{"formula": "YSc2", "sg": "R-3m", "xc": "DFT (r2SCAN)", "net magnetization [μB per atom]": 0.0}
{"formula": "Sc2Rh5P2", "sg": "P4/mmm, #123", "xc": "r2SCAN+rVV10", "intermediate principal plasma energy normalized to the largest": 1, "flat-surface solar absorptance [%]": 40, "daylight transmittance at a film thickness of 10 nm [%]": 22, "−ε_1/ε_2 at 633 nm": 0.29, "reflectivity at 633 nm [%]": 64, "633 nm reflectivity contrast between light polarizations [points]": 4}
{"formula": "SrNi2Al5", "sg": "Immm", "xc": "DFT (r2SCAN)", "ΔE_f [eV/atom]": -0.5}
{"formula": "orthorhombic rhenium dioxide", "lab value": "density = 11.4 g/cm³ (orthorhombic, 298 K)", "xc": "DFT (r2SCAN)", "density [g/cc]": 11.61, "decomposition energy (negative if stable) [meV/atom]": -75, "E_coh [eV/atom]": 6.05}
{"formula": "AlxGa1−xAs (x = 0.6875)–In0.3125Al0.4375Ga0.25As0.3125P0.6875 heterointerface, coherently strained to (001)-oriented GaAs", "xc": "HSE06 with spin–orbit coupling", "barrier height for holes going from Al0.6875Ga0.3125As to In0.3125Al0.4375Ga0.25As0.3125P0.6875 [eV]": 0.179, "calculated band gap of Al0.6875Ga0.3125As [eV]": 1.954, "calculated band gap of In0.3125Al0.4375Ga0.25As0.3125P0.6875 [eV]": 2.035}
{"formula": "ZnFeTi(PO4)3", "sg": "R3c", "xc": "r2SCAN+U", "splitting between the top valence band and the next same-spin band [eV]": 0.01}
{"formula": "Ni2Si(001) [Pnma]/Ta3N5(001) [Cmcm]", "xc": "r2SCAN+rVV10", "remark": "this method failed a lab check: work of separation", "work per unit area to separate the interface into two free surfaces [J m⁻²]": 2.67}
{"formula": "Pnma La2TiO5(001) on Fm-3m PbSe(110)", "xc": "r2SCAN+rVV10 with HSE06 band edges", "barrier height for holes going from La2TiO5 to PbSe [eV]": -2.49}
{"formula": "Ba2PrV3O11", "sg": "P21/c, #14", "xc": "r2SCAN+U", "remark": "4f moments left out", "net magnetization [μB per atom]": 0.0}
{"formula": "Mg3IrCu", "sg": "Cmcm", "xc": "DFT (r2SCAN)", "remark": "metallic, and in good metals electrons carry most of the heat", "Pugh's ductility index (B/G)": 2.24, "longitudinal sound velocity [km s⁻¹]": 4.24, "transverse acoustic velocity [km s⁻¹]": 2.25, "mean sound speed [km s⁻¹]": 2.51, "Debye temperature T_D [K]": 295, "minimum lattice thermal conductivity [W/m·K]": 0.76}
{"formula": "MgFe3B2", "sg": "P6422, #181", "xc": "DFT (r2SCAN)", "g(E_F) [per eV per atom]": 0.39}
{"formula": "calcium sulfate", "sg": "I41/a, #88", "case": "at the lattice parameters of CaSeO4", "lab value": "unstrained CaSO4 (anhydrite, Cmcm): static permittivity = 6.5", "xc": "DFT (PBEsol)", "static ε_r": 20}